DFT results

compound & space group & system & method & remark & result \\
\hline
Al1 Cu3 Pt4 & I4/mmm, #139 & +1% biaxial strain in the (001) plane & MACE-MPA-0 (machine-learned potential) & - & E_strained − E_unstrained 1.102 meV/atom; mean biaxial stress (tension positive) 1.224 GPa \\
Ca1 Zn2 & P63/mmc, #194 & - & DFT-r2SCAN & - & reflectance trough wavelength 570 nm; R_min at the reflectivity dip 66 % \\
C18H36I20N4 & P-1 & - & r2SCAN+rVV10 & - & E above hull 119 meV/atom; atomisation energy per atom 3.60 eV per atom; ρ_calc 3.57 g/cm3; formation energy per atom including spin-orbit coupling -0.120 eV per atom \\
Y2Pt3Al5 & Cmc21 & - & DFT-r2SCAN & - & net magnetization 0.00 μ_B/atom \\
Al1 As1 Ga1 Sb1 & R3m, #160 & - & DFT-r2SCAN & - & lowest zone-center optical phonon frequency (negative if imaginary) 42.82 cm-1 \\
C12H8F2N2 & P21/c & - & r2SCAN+rVV10 shifted to the HSE06 gap & - & calculated absorption onset relative to the band gap 0.83 eV; direct absorption edge (α = 10 μm⁻¹) 3.40 eV; α_direct at λ = 589 nm 0.00 per μm; ideal solar cell efficiency η (thickness L = 0.5 μm, direct absorption) 2.1 % \\
RhIn6Ge2 & P-62m & - & DFT-r2SCAN & - & Rh 4d contribution to N(E_F) in states per eV per Rh atom 0.36; In 5s contribution to N(E_F) in states per eV per In atom 0.11; In 5p contribution to N(E_F) in states per eV per In atom 0.17; Ge 4s contribution to N(E_F) in states per eV per Ge atom 0.056; Ge 4p contribution to N(E_F) in states per eV per Ge atom 0.32 \\
In1 P1 Te2 Zn2 & Imm2, #44 & - & r2SCAN+rVV10 & - & bulk modulus 57 GPa \\
Co1 Fe3 & Imma, #74 & - & DFT-r2SCAN & - & energy width ΔE of the hyperbolic window 0.00 eV; ⟨ε_2^inter⟩ (800–2500 nm) 26 \\
Li3 Pu2 Sc1 Te6 & C2/m, #12 & - & r2SCAN+rVV10 & - & magnitude of the spin contribution to the plutonium magnetic moment in the presence of SOC 4.77 μB \\
distrontium rhodate (101) surface & I4/mmm, #139 & Sr-terminated, with O beneath & DFT-r2SCAN & - & E_vac − E_F 2.05 eV \\
Ba1 N4 Sr1 Ti2 & P4mm, #99 & - & DFT-r2SCAN & signs depend on the cell's orientation & piezoelectric modulus e15 -0.41 C m⁻²; piezoelectric modulus e31 -0.27 C m⁻²; piezoelectric modulus e33 1.05 C m⁻² \\
BaPt2Zn2 & I4/mmm & - & DFT-r2SCAN & - & unscreened Drude plasma frequency ħω_p 4.36 eV; minimum unscreened ħω_p over polarizations 4.12 eV; lowest plasmon excitation energy 10.90 eV; −ε_1/ε_2 at 633 nm 0.04; solar absorptance α_s (opaque) 45 %; T_vis of a 10 nm film 32 % \\
Ti2CrSn4 & C2/m & - & DFT-r2SCAN & - & formation energy per atom -0.10 eV per atom \\
stannite-type CuZn2InS4 & - & fluorine substituting for sulfur, in the growth that favours it most & r2SCAN with HSE06 band edges & further charges may be stable & midgap formation energy 1.28 eV \\
Fe1 Zn6 & Fm-3m, #225 & spins ferromagnetic & DFT-PBEsol & doubtful & spin polarization around the Fermi energy 13.81 % \\